DFT results

| Formula | Space group | Functional | Remark | Magnetic moment [μB/formula unit] |
|---|---|---|---|---|
| CeMoO4Cl | Pc | BLYP | - | 1.00 |
| sodium silver fluoride (NaAgF<sub>4</sub>) | No. 140 | GGA-PBEsol | - | 0.00 |
| PbGa2O4 | Ama2 | GGA-PBE | - | 0.00 |
| Eu<sub>2</sub>ZnGe<sub>2</sub>O<sub>7</sub> | No. 113 | PBE+U | another spin order may be lower | 14.00 |
| calcium aluminum oxide (CaAl<sub>2</sub>O<sub>4</sub>) | No. 186 | r²SCAN | - | 0.00 |
| TiNi2ZnAl4 | I4/mmm | r²SCAN | - | 0.00 |
| Pd4Ag3Hg | Amm2 | r²SCAN | - | 0.00 |
| bismuth indium sulfide (BiInS<sub>2</sub>) | No. 166 | r²SCAN | - | 0.00 |
| intermetallic RuCo<sub>4</sub>Ni | No. 38 | MVS | another spin order may be lower | 8.59 |
| lithium calcium titanium oxide (Li<sub>2</sub>CaTiO<sub>4</sub>) | No. 121 | HSE | - | 0.00 |
| Ti<sub>2</sub>I<sub>5</sub>Br | No. 8 | PBEsol+SOC | another spin order may be lower | 2.01 |
| Ca<sub>2</sub>Y<sub>2</sub>HfSi<sub>3</sub>O<sub>13</sub> | No. 2 | r²SCAN+rVV10 | - | 0.00 |
| Cs<sub>2</sub>V<sub>2</sub>Br<sub>5</sub>Cl | No. 38 | r²SCAN+rVV10 | not the ground state | 6.0 |
| VMnIrRh | Pmmm | N12 | doubtful | 1.5 |
| Ni<sub>2</sub>NBr | No. 187 | GGA-PBE | - | 0.00 |
| Sc<sub>3</sub>Ge<sub>6</sub>SbTe<sub>12</sub> | No. 2 | r²SCAN | - | 0.00 |
| SrAlGeH | No. 156 | r²SCAN+rVV10 | - | 0.00 |
| intermetallic Ti<sub>5</sub>NbFe<sub>4</sub> | No. 123 | r²SCAN | - | 0.00 |
| NaTi3O2N2 | R-3m | r²SCAN | - | 0.00 |
| D022 VNi<sub>3</sub> | No. 139 | r²SCAN+D4 | - | 0.00 |
| LiTi<sub>2</sub>SbO<sub>6</sub> | No. 146 | r²SCAN | - | 0.00 |
| terbium thorium nitride (Tb<sub>3</sub>ThN<sub>4</sub>) | No. 65 | r²SCAN | 4f moments left out | 0.00 |
| C14 ZrMn2 | P63/mmc | WC | doubtful; other calculations of this phase find no net moment | 0.93 |
| thorium nickel bismuth antimonide (Th<sub>6</sub>Ni<sub>5</sub>Bi<sub>5</sub>Sb<sub>3</sub>) | No. 160 | r²SCAN | - | 0.00 |